Calculated properties

DFT (r2SCAN) gives MgPd5P (P4/mmm, #123) a C11 of 226 GPa, a C12 of 155 GPa, a C13 of 109 GPa, a C33 of 240 GPa, a C44 of 56.0 GPa and a C66 of 107 GPa.
r2SCAN+rVV10 gives amorphous In2O3–Ga2O3–SnO2 (67 mol% In2O3, 21.7 mol% Ga2O3, 11.3 mol% SnO2) (remark: a learned potential made the glass) a specific heat capacity in the harmonic approximation at 500 K of 0.442 J g⁻¹ K⁻¹ and a specific heat capacity in the harmonic approximation at 600 K of 0.455 J g⁻¹ K⁻¹.
DFT (r2SCAN) predicts that a neutral Pd-on-Y antisite in YPdBC (P4/nmm) (32-atom cell) has a N(E) within ~0.4 eV of EF of 0.217 states/eV per atom.
r2SCAN+rVV10 gives the (021) surface of dittmarite-type KMgPO4·H2O (remark: perhaps lowered by a distortion) a surface energy σ of 0.73 J m⁻².